Computed values

Crystal, Space group, Functional, Result
tetragonal Ca₉In₄, "I4/m, #87", r²SCAN, unit cell volume (Z = 2) 859.6 Å³
tetragonal Rb₃CdF₅, "P4/mmm, #123", r²SCAN, unit cell volume (Z = 1) 185.0 Å³
CdNp4O12, P-1, r²SCAN, unit cell volume (17 atoms) 279.0 Å³
orthorhombic Mg₂OS, "Pmmn, #59", HISS, unit cell volume 109.8 Å³; number of formula units Z 2